crystal & space group & case & functional & remark & result \\
\hline
Tl$_{2}$PaBr$_{6}$ & P2$_{1}$/c & - & r2SCAN+rVV10 & - & ΔE$_{hull}$ 0.0 meV per atom; crystal binding energy relative to isolated atoms 3.68 eV/atom; volumetric mass density 5.94 g/cm³; formation energy with SOC -1.361 eV/atom \\
LaCuS$_{2}$ & P2$_{1}$/c & lanthanum vacancy defect (VLa), at the allowed chemical potentials that minimize its formation energy & r2SCAN with HSE06 band edges & further charges may be stable & E$_{f}$(q = +3, E$_{F}$ = E$_{VBM}$) 3.11 eV; E$_{f}$(q = +1, E$_{F}$ = E$_{VBM}$) 2.73 eV; E$_{f}$(q = -1, E$_{F}$ = E$_{VBM}$) 3.08 eV; E$_{f}$(q = -2, E$_{F}$ = E$_{VBM}$) 3.65 eV; E$_{f}$(q = -3, E$_{F}$ = E$_{VBM}$) 4.26 eV \\